formula & space group & theory & phonon contribution to the entropy (T = 50 K) [J/(mol K)] & phonon contribution to the entropy (T = 100 K) [J/(mol K)] & phonon contribution to the entropy (T = 200 K) [J/(mol K)] & phonon contribution to the entropy (T = 298 K) [J/(mol K)] & phonon contribution to the entropy (T = 600 K) [J/(mol K)] & phonon contribution to the entropy (T = 1000 K) [J/(mol K)] \\
\hline
BiY3O3 & C2/m & r²SCAN & 21.0 & 64.4 & 140.7 & 197.4 & 310.1 & 397.6 \\
PtK2F6 & P-3m1 & r²SCAN & 32.4 & 91.8 & 190.8 & 262.8 & 405.9 & 517.5 \\